DFT results

SrBi(CO3)2 (C2/c), neutral vacancy on the Bi sublattice, μ_Bi at the Bi-rich limit by r²SCAN (remark: Another defect let the crystal relax to a form that is 5 meV per atom lower, so the crystal may be unstable, though in a metal so small a gain may come from the sampling of k-points) → energy of formation 1.95 eV
Na2TiTaAl4 (P4/mmm), face: (0 0 1) by r²SCAN → area-weighted mean surface energy from the Wulff construction 0.76 J/m2, percentage of total facet area from the dominant form in the equilibrium morphology 44 %, Wulff shape flatness 2.1, elongation ratio of the Wulff shape 1, equilibrium crystal shape (ECS) sphericity Ψ 0.85, formation energy at a particle size of 5 nm 0.066 eV per atom
Heusler Ni2TiIn by r²SCAN (remark: metallic, and in good metals electrons carry most of the heat) → Wiedemann–Franz estimate of κe at room temperature 13 W/mK, K/G 3.20, longitudinal sound velocity 5.28 km s⁻¹, sound velocity vT (shear mode) 2.48 km s⁻¹, mean acoustic wave velocity 2.79 km s⁻¹, Debye temperature 345 K, κL,min 0.98 W/mK
LiAuGa2Te4 (I-4) by r2SCAN+rVV10 shifted to the HSE06 gap → calculated onset–gap separation (E_onset − E_gap) 0.08 eV, absorption threshold for vertical transitions at α = 10 μm⁻¹ 2.27 eV, optical absorption coefficient for vertical transitions at a wavelength of 589 nm 5.9 per μm, ideal solar conversion efficiency of a 0.5 micron thick PV cell without phonon-assisted absorption 29.0 %
orthorhombic LaYO3 (Pnma) by r2SCAN + spin-orbit coupling → valence-band spin splitting Δv 0.00 meV, k-linear spin-splitting coefficient of the valence band 0.00 eV Å, CB spin splitting 0.00 meV, k-linear conduction-band spin-splitting coefficient 0.00 eV Å
In3Ga2As2Bi3 (R3m) by PBEsol → bulk modulus B 44 GPa
Cs3ZrF7 (Cm) by r²SCAN → hole effective mass at 2° from the normal to the ab plane 23 mₑ, hole effective mass along the b axis 30 mₑ
YAu2Ga3 (C2/m) by r²SCAN → Fermi-level DOS projected onto Y 4d orbitals (per eV per Y atom) 0.62, Fermi-level DOS projected onto Au 5d orbitals (per eV per Au atom) 0.082, Fermi-level DOS projected onto Ga 4s orbitals (per eV per Ga atom) 0.055, Fermi-level DOS projected onto Ga 4p orbitals (per eV per Ga atom) 0.30
rutile ZnF2 (P42/mnm) by B3LYP → calculated Eg 6.19 eV; vs observed: band gap = 7.0 eV
SI2O6 (C2/c), C on O's site, site 8f at 0.02 0.36 0.15 by r2SCAN+rVV10 with HSE06 band edges (remark: further charges may be stable) → ZPL energy for electron capture by the 0 charge state 1.54 eV, lattice reorganization energy λ (e⁻ capture, initial q = 0) 0.54 eV, ⟨ħω⟩ (e⁻ capture, initial q = 0) 62 meV, lower-bound estimate of the Huang–Rhys parameter S for electron trapping in charge state 0 8.7, classical NMP barrier (e⁻ capture, initial charge state 0) 0.46 eV, luminescence peak if a centre of charge 0 captures an electron radiatively 1.00 eV
EuCdB5O10 (P21/c) by r²SCAN (remark: without LO-TO splitting) → top zone-centre optical mode 1437 1/cm
gallium borate (10-11) with a boron phosphide (110) overlayer by r2SCAN+rVV10 with HSE06 band edges → valence band step from GaBO3 to BP 3.60 eV, conduction band step from GaBO3 to BP -0.75 eV
CdMg3Se3Te (R3m) by PBEsol → total (electronic + ionic) dielectric constant 8.3
CaBi3O(PO4)3 (P21/m) by r²SCAN → average Ca Bader charge 1.71 e, average Bi Bader charge 2.08 e, average P Bader charge 3.86 e, average O Bader charge -1.50 e
GaSb3(PO4)6 (R3) by r²SCAN (remark: signs depend on the cell's orientation) → second-harmonic generation coefficient d33 -0.12 pm/V, second-harmonic generation coefficient d11 0.06 pm/V, second-harmonic generation coefficient d31 -0.06 pm/V, second-harmonic generation coefficient d22 -0.03 pm/V
gamma-TiCu (P4/nmm) by PBEsol → shear modulus 68 GPa, modulus of elasticity 178 GPa; vs observed: TiCu (amorphous): Young's modulus = 96.7 GPa (293 K)
Mg3RuGa2 (Immm) by r²SCAN → formation energy per atom -0.21 eV per atom
MgP2N4 (R-3) by r²SCAN → magnetic moment per atom 0.00 μB per atom
Li2CaPaF8 (I-4) by r²SCAN → mean Bader atomic volume of lithium 3.1 Å^3, mean Bader atomic volume of calcium 11.2 Å^3, mean Bader atomic volume of protactinium 16.0 Å^3, mean Bader atomic volume of fluorine 14.7 Å^3
AgZn2InTe4 (I-42m), H in an interstitial position, Δμ at the growth limit of lowest defect ΔHf by r2SCAN+rVV10 with HSE06 band edges → formation energy ΔEf with the Fermi level at the center of the bandgap 1.93 eV
Zn2SSe (Pm), neutral vacancy on the S sublattice (site 2 of 4), 32-site supercell by HSE06 → mean radial displacement of the defect's first coordination shell (positive outward) -0.165 Å, largest displacement magnitude among host-lattice atoms 0.615 Å
film of VZn3 on AlGaN2(10-10) by r2SCAN with HSE06 band edges (remark: this method failed its lab check) → electron Schottky barrier 1.55 eV, hole Schottky barrier 2.63 eV
Ti8Ir2Ga (C2/m) by r²SCAN → 4p-projected electron count per Ga site in the occupied bands 2.9, EF-referenced center of mass of the occupied Ga 4p partial DOS -2.72 eV
zinc oxide (10-10) with a potassium tetrafluoroaluminate (001) overlayer by r2SCAN+rVV10 with HSE06 band edges → valence band step from ZnO to KAlF4 -2.31 eV, conduction band step from ZnO to KAlF4 4.87 eV